Task: estimate the r2SCANh result for Ag2HgSnTe4 in I-4.
Answer: magnetic moment 0.00 μB per formula unit

Q: What does LDA+U+SOC give for InNi2Gd2 in No. 127 (remark: another spin order may be lower)?
A: The total spin moment per formula unit is 14.20 μB.

Q: What does WC give for Co2Fe5Mn in No. 139 (remark: another spin order may be lower)?
A: The total magnetic moment is 16.61 μB/formula unit.

Q: What does r2SCAN+rVV10 give for K2BeF4 in Pnma?
A: The net magnetic moment is 0.00 μB/formula unit.

Task: estimate the r²SCAN result for Mo12Ru6SnSe24 in No. 2.
Answer: magnetic moment per formula unit 0.00 μB

Task: estimate the HSE result for VCu3 in P63/mmc (remark: not the ground state).
Answer: net magnetic moment 3.02 μB/formula unit

Task: estimate the r²SCAN result for WOs3K2O12 in No. 8.
Answer: net magnetic moment per f.u. 0.00 μ_B

Task: estimate the r2SCANh result for Cu6TiMoSe8 in P-42m.
Answer: net magnetic moment per f.u. 0.00 μ_B

Q: What does r²SCAN give for BiKOCl2 in No. 63?
A: The net moment is 0.00 μB/formula unit.

Task: estimate the r²SCAN result for CoBiO3 in No. 62.
Answer: magnetic moment 0.00 μB/formula unit

Task: estimate the r²SCAN result for CoMn4Ta5 in No. 123 (remark: other calculations of this phase find no net moment).
Answer: net magnetic moment 1.71 μB per formula unit

Task: estimate the r²SCAN result for CoFe3 in No. 51.
Answer: total magnetic moment per formula unit 9.82 μB

Q: What does GGA-PBEsol give for Ni5Fe4Y2La in No. 5 (remark: another spin order may be lower)?
A: The total spin moment per formula unit is 9.37 μB.

Q: What does r²SCAN give for Al2CdO4 in No. 166?
A: The total magnetic moment per formula unit is 0.00 μB.

Q: What does r2SCAN+U give for VCeO4F in No. 62?
A: The net magnetic moment is 0.00 μB/formula unit.

Task: estimate the r²SCAN result for Ir2BaB2 in No. 139.
Answer: magnetic moment 0.00 μB/formula unit

Task: estimate the optB86b-vdW result for Sn4SF6 in No. 146.
Answer: net magnetic moment per f.u. 0.00 μ_B

Q: What does r²SCAN give for ReCuN2 in No. 194?
A: The net magnetic moment is 0.00 μB/formula unit.

Q: What does HSE give for Ga3ZnPu2 in No. 166 (remark: another spin order may be lower)?
A: The magnetic moment per formula unit is 10.67 μB.

Task: estimate the r²SCAN result for Co2CeGe2 in No. 139.
Answer: total magnetic moment 0.98 μB/formula unit

Task: estimate the r2SCAN+U result for MnV2O5 in Cmcm.
Answer: total spin moment 0.00 μB per formula unit

Task: estimate the r2SCAN+rVV10 result for SnRhMgLi in No. 216.
Answer: net magnetisation 0.00 μB per formula unit

Task: estimate the r2SCAN+U result for FeCo15Ba16O48 in No. 1 (remark: the magnetic order is undecided).
Answer: total spin moment per formula unit 1.00 μB

Q: What does HSE give for TiAl8Ge7O28 in No. 1?
A: The total magnetic moment is 0.00 μB/formula unit.

Q: What does r2SCAN+rVV10 give for CoTi4N2 in No. 12 (remark: the magnetic order is undecided)?
A: The net magnetic moment is 0.00 μB/formula unit.

Q: What does RPBE give for Al4CuCoO8 in No. 216 (remark: another spin order may be lower)?
A: The magnetic moment per formula unit is 4.01 μB.

Q: What does r2SCAN+rVV10 give for GaFe3Ta2 in No. 194 (remark: other calculations of this phase find no net moment)?
A: The magnetic moment per formula unit is 5.20 μB.

Task: estimate the r2SCAN+rVV10 result for Zn8K16OTe15 in No. 31.
Answer: total magnetic moment per formula unit 0.00 μB

Q: What does r²SCAN give for Ni8Co4Fe in No. 12?
A: The total magnetic moment is 15.78 μB/formula unit.

Q: What does r2SCAN+U give for Ti2CrO6 in No. 136?
A: The total spin moment is 2.00 μB/formula unit.

Q: What does PW91 give for PdFe in No. 166?
A: The magnetic moment is 3.22 μB/formula unit.

Task: estimate the r²SCAN result for Co3Al2B2 in Cmmm.
Answer: net magnetic moment per f.u. 2.2 μ_B